First-principles data

triclinic hilgardite (Ca₂B₅O₉Cl·H₂O) (P1) / r2SCAN meta-GGA / r2SCAN band gap without spin-orbit coupling 5.80 eV
C₁₄H₁₁FN₂OS (P1̄) / r2SCAN meta-GGA / r2SCAN band gap without spin-orbit coupling 2.48 eV
C₁₈H₁₅ClN₄O₂ (P1̄) / r2SCAN meta-GGA / r2SCAN band gap without spin-orbit coupling 1.61 eV
Cd(NH3)2Cl2 (C2/m) / r2SCAN meta-GGA / r2SCAN band gap without spin-orbit coupling 4.21 eV